First-principles data

NaAg3Br4 (space group I-42m) was studied in r2SCAN+rVV10, where its electrons per atom (filled shells, Ag 4d) equals 9.9, its band centre from the valence band top (filled shells, Ag 4d) equals -2.19 eV, its electrons per atom (filled shells, Br 4p) equals 5.6 and its band centre from the valence band top (filled shells, Br 4p) equals -2.58 eV.